DFT results

compound; symmetry; case; method; mean in-plane stress σ∥ (positive = tensile) [GPa]
SmIr3B; Pm-3m; -1.5% biaxial strain in the (001) plane; DFT-r2SCAN; -7.840
orthorhombic HgGeSe; Pmn2_1, orthorhombic; under biaxial strain of +3.6% in the (001) plane, other dimensions fixed; DFT (LDA); 2.410